Simulation summary

PBEsol run on V2MoRu3Si3 (space group Amm2) finished: volume of the conventional unit cell = 242.7 Å³, number of formula units Z = 2
r²SCAN run on CsU2Pt4 (space group Immm) finished: volume of the conventional unit cell = 341.2 Å³, number of atoms in the cell = 14
MS1 run on ZrMo2Si6 (space group C222) finished: volume of the conventional unit cell = 257.7 Å³, number of formula units Z = 2
r²SCAN run on CsSnClBr2 (space group P4/mmm) finished: volume of the conventional unit cell = 189.9 Å³, number of atoms in the cell = 5